Simulation summary

Calculations on monoclinic Bi2LaAs [C2/m] with HISS yield a cell volume of 225.0 Å³, a number of atoms in the cell of 8 and a volume per atom of 28.12 Å³.
Calculations on monoclinic Cr5CsSe8 [C2/m] with r2SCAN meta-GGA yield a unit-cell volume (28 atoms) of 627.6 Å³.
With r2SCAN+U, we obtain for orthorhombic SrV2O10P2 [Fdd2] a unit-cell volume (Z = 8) of 1380 Å³.
With r2SCAN meta-GGA, we obtain for Ga2O3 [Fddd] a unit cell volume of 827.2 Å³, a number of atoms in the cell of 80 and a volume per atom of 10.34 Å³.